Simulation summary

| compound | symmetry | system | method | remark | volume [Å³ per atom] |
|---|---|---|---|---|---|
| CaAgNaBr4 | Imma | - | r2SCAN+rVV10 | - | 29.9 |
| Pd2Mg10La | Fmmm | - | r2SCAN | - | 21.9 |
| Sc3InN4 | Pm-3m | -1% biaxial strain in the (001) plane | PET-OMat-S (machine-learned potential) | - | 11.8 |
| Fe2YGe2 | I4/mmm | - | PBEsol | doubtful: it relaxed to a cell whose proportions differ from the given one's by over 8% | 15.4 |